First-principles data

ordered Na$_{0.5}$Li$_{2.5}$P (R$\bar{3}$m) / LAK / calculated bandgap energy 2.3 eV
Mg$_{13}$Zn$_{5}$Te$_{6}$O$_{36}$ (P1) / DFT (r2SCAN) / calculated bandgap energy 3.2 eV